DFT results

BaAl₂O₄ (barium monoaluminate) (space group #182), under biaxial strain of +2.4% in the (0001) plane by mBJ (remark: doubtful) => directional harmonic mean hole mass ⟨1/mh*⟩⁻¹ 3.175 mₑ
C₁₄H₁₄Cl₂CdN₂O (space group #2) by LDA (remark: doubtful) => directional harmonic mean hole mass ⟨1/mh*⟩⁻¹ 2.358 mₑ
CuAgB₂O₄ (space group #5) by r²SCAN+rVV10 => directional harmonic mean hole mass ⟨1/mh*⟩⁻¹ 2.586 mₑ, alloy formation enthalpy from the C2/c parent compounds AgBO₂ and CuBO₂ 26.60 meV per atom
Ba₂AuS₂Br (space group #166) by PBEsol (remark: doubtful) => directional harmonic mean hole mass ⟨1/mh*⟩⁻¹ 2.665 mₑ